Simulation summary

hexagonal CuH in P6₃mc by r2SCAN -> relative energy of the rock-salt form 138 meV per atom